First-principles data

Formula, Space group, Method, Result
Cs6H4IBr, C2/m, HSE06, unit cell volume (Z = 2) 959.8 Å³
PdGeS3, C2/m, rev-vdW-DF2, unit cell volume 430.8 Å³; number of atoms in the cell 20; volume per atom 21.54 Å³
Hf4TaC5 (hafnium tantalum carbide), I4/m, r²SCAN, unit cell volume (Z = 2) 243.1 Å³
NaPrO2 (sodium praseodymium oxide), I4_1/amd, PET-OMat-S (machine-learned potential), unit cell volume 258.9 Å³; number of formula units Z 4
Ti8CN, Fm-3m, r²SCAN, unit cell volume 588.4 Å³; number of formula units Z 4; volume per atom 14.71 Å³
Pt2PdNi3 intermetallic, P3m1, SevenNet-l3i5 (machine-learned potential), unit cell volume 83.20 Å³; number of formula units Z 1; volume per atom 13.87 Å³
WIr2Ga intermetallic, P4/mmm, PET-OMAD-S (machine-learned potential), unit cell volume 57.07 Å³; number of formula units Z 1; volume per atom 14.27 Å³
In5AlGa2Te8, C2, PET-OMat-S (machine-learned potential), unit cell volume 1025 Å³; number of formula units Z 2; volume per atom 32.04 Å³
BaCo2P2 (barium cobalt phosphide), I4/mmm, r²SCAN, unit cell volume 178.6 Å³; number of formula units Z 2
Zr2Mo3Si4 (zirconium molybdenum silicide), P2_1/c, MACE-MPA-0 (machine-learned potential), unit cell volume (Z = 2) 286.6 Å³
NiRh4Pd intermetallic, P4/mmm, r²SCAN, unit cell volume (Z = 1) 81.18 Å³; volume per atom 13.53 Å³
LiAuI6 (lithium gold iodide), P-1, r2SCAN+rVV10, unit cell volume (8 atoms) 329.7 Å³
ScF3 (scandium fluoride), P-3c1, r²SCAN, unit cell volume 234.0 Å³; number of atoms in the cell 24; volume per atom 9.750 Å³
Sc2InGaS6 (scandium indium gallium sulfide), R3, r²SCAN, unit cell volume (hexagonal axes) 626.0 Å³; number of atoms in the cell 30
SnSi4C2Ge3, Imm2, GGA-PBEsol, unit cell volume 342.7 Å³; number of formula units Z 2
ordered Ta0.6Nb0.4N, Amm2, PET-OMAD-S (machine-learned potential), unit cell volume 213.1 Å³; number of atoms in the cell 20
Ga2InPSb2, Cm, GGA-PBEsol, unit cell volume (Z = 2) 326.9 Å³
SbPO4 (antimony phosphate), P2_1/m, rev-vdW-DF2, unit cell volume (12 atoms) 164.2 Å³
TiTaPtZn intermetallic, P4mm, PET-MAD-S 1.6 (machine-learned potential), unit cell volume (4 atoms) 63.76 Å³
LaAu5 intermetallic, F-43m, r2SCAN+rVV10, unit cell volume (24 atoms) 483.7 Å³
MoSeS (molybdenum sulfide selenide), P-3m1, rev-vdW-DF2, unit cell volume (Z = 2) 116.3 Å³; volume per atom 19.38 Å³
MgZn2P2 (magnesium zinc phosphide), R3m, r2SCAN+rVV10, unit cell volume (hexagonal axes) 286.1 Å³; number of formula units Z 3
Ga4SeS3, Cm, PET-MAD-S 1.6+D3(BJ) (machine-learned potential), unit cell volume 354.6 Å³; number of atoms in the cell 16; volume per atom 22.16 Å³
fluorite-type CoSi2, Fm-3m, GGA-PBE, unit cell volume 153.9 Å³; number of atoms in the cell 12